{"compound": "α-GdB3O6", "system": "calculated at 300 K", "method": "DFT (r2SCAN)", "κ_ph [W/(m K)]": 4.1, "lattice thermal conductivity without isotope scattering [W/(m K)]": 4.2, "lattice thermal conductivity at a grain size of 100 nm [W/(m K)]": 3.6, "lattice contribution to the thermal diffusivity [mm²/s]": 1.7, "constant-volume volumetric heat capacity ρc_v [MJ/(m³ K)]": 2.40, "anharmonic phonon linewidth as a percentage of phonon frequency (weighted by heat capacity)": 2.2}